Simulation summary

At the r2SCAN meta-GGA level, the strontium calcium platinum oxide Sr3CaPtO6 in R-3c, no. 167 shows a first-order pressure coefficient of the electronic gap of 13.3 meV/GPa, a calculated derivative of the band gap with respect to ln V of -1.49 eV, a calculated hydrostatic deformation potential of the lowest direct gap (dE/d ln V) of -1.26 eV and a B of 112 GPa. At the r²SCAN+rVV10 level, C2H10Cl2N2 in P21/c, no. 14 shows an occupation n_3p per Cl atom of 5.7 and a mean energy of the filled chlorine 3p states measured from the valence band edge of -0.73 eV. According to r2SCAN meta-GGA, the gallium titanium oxide GaTi17O36 in Cmmm, no. 65 has a ΔE_f of -3.22 eV atom⁻¹. At the r2SCAN meta-GGA level, the calcium cobalt nitride Ca6CoN5 in P63/mcm, no. 193 shows an average on-site force constant of Ca of 121 N/m, an average on-site force constant of Co of 321 N/m and an average on-site force constant of N of 147 N/m. According to PET-OMat-S (machine-learned potential), CoZn2 in P-3m1 has a ΔE_f of 0.04 eV atom⁻¹. According to r2SCAN meta-GGA, crystalline Hf3Mo on an a-HfO2 substrate, with 4.5 interfacial O atoms per nm² (remark: a learned potential made the glass) has a work function of the separated electrode of 4.110 eV and an unrelaxed W_ad of 3.605 J/m^2. At the r2SCAN meta-GGA level, BaCrSe2F in P21/m, no. 11 shows an occupation n_2p per F atom of 5.6 and a mean energy of the filled fluorine 2p states measured from the valence band edge of -5.67 eV. At the GGA-PBEsol level, Ge substituting for As in Sr3As2 in P-3m1 (1 in 12) shows an a of 5.244 angstrom, a lattice parameter c of 6.670 angstrom, an average bond length at the dopant site (8 nearest neighbors) of 3.268 angstrom and a relative change in volume per atom of 0.174 %.